First-principles data

formula; space group; functional; rms Fermi velocity [×10⁶ m/s]; electron–phonon coupling-weighted log-average phonon energy ħω_log [meV]; λ-weighted rms phonon frequency √⟨ω²⟩ [meV]; λ⟨ω²⟩ [meV²]; phonon energy at 50% of the integrated e-ph coupling strength λ [meV]; ħω_max [meV]
Sr2PdPt3Al4; P-4m2; PBEsol + spin-orbit coupling; 0.51; 9.9; 17; 120; 9.3; 39